Computed values

Q: What does r2SCAN give for MoIr2Al (P4/mmm)?
A: The lowest optical phonon at the zone centre (negative if imaginary) is 114.1 cm⁻¹, the mean linear thermal expansion coefficient at 300 K is 7.054 10⁻⁶/K, the mean Grüneisen parameter at 300 K is 2.266, the heat capacity at constant pressure at 300 K is 93.68 J/(mol K) and the entropy at 298.15 K is 119.44 J/(mol K).